Q: What does DFT-PBEsol give for orthorhombic MoSi [#65]?
A: The unit cell volume (4 atoms) is 56.78 Å³.

Q: What does DFT (r2SCAN) give for Sb [Im-3m]?
A: The unit cell volume (2 atoms) is 53.71 Å³.

Q: What does DFT (r2SCAN) give for SbNbO4 [Cmc21]?
A: The unit cell volume (Z = 4) is 333.4 Å³ and the volume per atom is 13.89 Å³.

Q: What does DFT (LDA) give for PbSn2SSe2 [P3m1]?
A: The unit cell volume (6 atoms) is 151.6 Å³.

Task: estimate the mBEEF result for Rb2PdF3Cl [Amm2].
Answer: unit cell volume 326.5 Å³, number of atoms in the cell 14 and volume per atom 23.32 Å³

Q: What does DFT (r2SCAN) give for MgNi5Al4 [P4/mmm]?
A: The unit cell volume (10 atoms) is 121.5 Å³ and the volume per atom is 12.15 Å³.

Q: What does DFT-PBEsol give for orthorhombic Ca2CdTe3 [#71]?
A: The unit cell volume (12 atoms) is 360.7 Å³.

Task: estimate the DFT-PBEsol result for trigonal Au3Cd2 [#164].
Answer: unit cell volume 100.7 Å³ and number of formula units Z 1